Computed values

We ran r2SCAN+rVV10 on Ba2Sn3Bi2 (C2/m) and found that its reflectance at 450 nm is 57 %, its reflectance at 550 nm is 56 %, its reflectance at 633 nm is 58 % and its reflectance at 650 nm is 58 %.
We ran r²SCAN on NH₄LiBeF₄ (No. 33) and found that its specific isochoric heat capacity c_v at T = 298 K is 1.40 J g⁻¹ K⁻¹.
We ran r²SCAN on a (001)-oriented LaFeSi surface (No. 129) (La-terminated, with Si beneath) and found that its magnetic moment within the atomic spheres of the uppermost Fe atoms is 2.30 μB.
We ran r²SCAN on ordered Ga₀.₂Al₀.₈P (No. 44) (using the GaAl₄As₅ cell parameters) and found that its average nearest-neighbour interatomic distance is 2.457 Å and its mean distance between the phosphorus site and the 4 closest atoms is 2.458 Å.
We ran r²SCAN on BaRhF₅ (No. 19) and found that its mean phonon frequency ⟨ω⟩ for Ba atoms is 92 cm^-1, its mean phonon frequency ⟨ω⟩ for Rh atoms is 258 cm^-1 and its mean phonon frequency ⟨ω⟩ for F atoms is 307 cm^-1.
We ran r2SCAN+rVV10 on Rb₂LaUSe₄ (No. 10) and found that its magnetic moment is 0.00 μB per atom.
We ran r²SCAN on Ti₃VAl₂ (No. 65) and found that its mean atomic volume is 15.8 A^3/atom.
When Mg₅Y (No. 191) is calculated with BEEF-vdW, the mean atomic volume is 25.1 A^3/atom.
We ran r2SCAN+rVV10 with HSE06 band edges on orthorhombic SiSe₂(110)/zircon-type NbBO₄(110) and found that its E_v(SiSe₂) - E_v(NbBO₄) is 2.99 eV and its E_c(SiSe₂) - E_c(NbBO₄) is 1.34 eV.
We ran r2SCAN+rVV10 with HSE06 band edges on cubic CaS(100)/rhombohedral Al₄C₃(0001) and found that its E_v(CaS) - E_v(Al₄C₃) is -1.31 eV and its E_c(CaS) - E_c(Al₄C₃) is -0.0526 eV.
We ran r²SCAN on Cd₂ScSbO₆ (No. 146) and found that its hole eff. mass (ab plane) is 2.4 m_e and its m*_h,∥c is 3.2 m_e.
We ran r²SCAN on SrPd₂GeSi (No. 129) and found that its 11 component of the elastic stiffness tensor in Voigt notation is 154 GPa, its 12 component of the elastic stiffness tensor in Voigt notation is 56.4 GPa, its 13 component of the elastic stiffness tensor in Voigt notation is 87.8 GPa, its 33 component of the elastic stiffness tensor in Voigt notation is 136 GPa, its 44 component of the elastic stiffness tensor in Voigt notation is 47.6 GPa and its 66 component of the elastic stiffness tensor in Voigt notation is 26.1 GPa.